Computed values

## tetragonal ScZrN2 (P4/mmm, tetragonal)
G₀W₀@r²SCAN results
inelastic lifetime τ of 2 eV electrons in the G0W0 approximation: 6.5 fs
G0W0 electron inelastic scattering length at 2 eV: 5.7 nm
G0W0 electron inelastic scattering length at 5 eV: 1.3 nm
G0W0 hole lifetime at 2 eV: 6.6 fs
inelastic mean free path (IMFP) of 2 eV holes from G₀W₀: 5.0 nm

## tetragonal Pt2AgGa (P4/mmm, tetragonal)
G₀W₀@r²SCAN results
inelastic lifetime τ of 2 eV electrons in the G0W0 approximation: 14.4 fs
G0W0 electron inelastic scattering length at 2 eV: 14.2 nm
G0W0 electron inelastic scattering length at 5 eV: 3.2 nm
G0W0 hole lifetime at 2 eV: 10.2 fs
inelastic mean free path (IMFP) of 2 eV holes from G₀W₀: 2.97 nm

## orthorhombic CuAuTe (Pnma, orthorhombic), start: r²SCAN
G₀W₀@r²SCAN results
inelastic lifetime τ of 2 eV electrons in the G0W0 approximation: 7.4 fs
G0W0 electron inelastic scattering length at 2 eV: 3.7 nm
G0W0 hole lifetime at 2 eV: 9.9 fs
inelastic mean free path (IMFP) of 2 eV holes from G₀W₀: 2.6 nm
G0W0 electron inelastic scattering length at 5 eV: 1.7 nm